First-principles data

Q: What does r2SCAN+rVV10 give for Li3CuBr3Cl (P3m1)?
A: The total magnetic moment is 0.00 μB per formula unit.